Compound; Symmetry; Case; Method; Surface electron affinity (EA) [eV]
ZnIn2SnP4; I-42m; (110) surface, ending in ZnSnP2 over P, from the bulk band edges; HSE06; 4.2
CsCu2Sc3Te6; C2/m; (20-1) surface, ending in half a plane of Cs over Te, from the bulk band edges; HSE06; 2.9
Ru2Ge3; P-4c2; (100) surface, ending in half a plane of Ge over Ge and 2 Ru, from the bulk band edges; HSE06; 3.7
SrCo₂(PO₄)₂ (010); No. 2; top layer O, then Co, from the bulk band edges; r²SCAN+U; 2.8